1. SbOBr in P4/nmm: vdW-DF-cx cell volume (Z = 2) 119.0 Å³
2. monoclinic Rb₄HCl₂Br in P2/m: PBEsol+D3(BJ) cell volume (Z = 1) 262.8 Å³
3. Rb3Lu(PO4)2 in P-3m1: r2SCAN meta-GGA cell volume 222.9 Å³, number of formula units Z 1, volume per atom 15.92 Å³
4. trigonal Ti₂Mg₆N in P-3m1: r2SCAN meta-GGA cell volume 167.6 Å³, number of formula units Z 1
5. NaNbO3 in I4/mcm: r2SCAN meta-GGA cell volume (Z = 4) 237.6 Å³
6. orthorhombic ordered Si₀.₅Ge₀.₅ in Amm2: r2SCAN meta-GGA cell volume 341.8 Å³, number of atoms in the cell 16, volume per atom 21.36 Å³
7. monoclinic AlCeK₂Si₄O₁₂ in C2/c: r²SCAN+U cell volume (Z = 8) 2470 Å³
8. monoclinic PuRbCsO₂Br₄ in Cm: DFT (PBEsol) cell volume (18 atoms) 555.6 Å³
9. rhombohedral yttrium oxide fluoride: DFT (PBEsol) cell volume (hexagonal axes) 231.9 Å³, number of atoms in the cell 18, volume per atom 12.89 Å³
10. orthorhombic Co₂IrRu₃Nb₂ in Pmm2: SevenNet-0 (machine-learned potential) cell volume 112.8 Å³, number of formula units Z 1
11. monoclinic SnAg₄ in C2/m: HSE06 hybrid DFT cell volume 187.5 Å³, number of formula units Z 2, volume per atom 18.75 Å³
12. trigonal SnHf₂S₄Se₂ in P-3m1: rev-vdW-DF2 cell volume 211.5 Å³, number of atoms in the cell 9, volume per atom 23.50 Å³